Compound & Space group & Functional & Remark & Result \\
\hline
RbAlHf$_2$O$_6$ & P4/mmm, tetragonal & MACE-MPA-0 (machine-learned potential) & - & volume of the conventional unit cell (Z = 1) 146.1 Å³ \\
La$_2$Rh$_3$Ga$_5$ & Ibam, orthorhombic & DFT (r2SCAN) & - & unit cell volume 756.4 Å³; number of formula units Z 4 \\
Pb6Cd4Se4TeS5 & Pm & DFT-PBEsol & - & cell volume V 500.0 Å³; number of atoms in the cell 20; volume per atom 25.00 Å³ \\
Ag8Fe & I4/mmm & EAM (force field) & not the ground state & cell volume (Z = 2) 298.8 Å³ \\
CaAgGa$_2$Al$_2$ & P$\bar{3}$m1, trigonal & DFT (r2SCAN) & - & volume of the unit cell (6 atoms) 115.9 Å³ \\
CaHgNi$_4$ & F$\bar{4}$3m, cubic & PET-OMat-S (machine-learned potential) & - & cell volume 350.1 Å³; number of formula units Z 4; volume per atom 14.59 Å³ \\
ScHf$_2$NbC$_4$ & P2/m, monoclinic & DFT-PBEsol & - & unit cell volume 94.61 Å³; number of atoms in the cell 8 \\
Zn$_2$TiSnO$_6$ & C2/m, monoclinic & rigid-ion Morse (force field) & - & cell volume V (Z = 2) 241.7 Å³; volume per atom 12.09 Å³ \\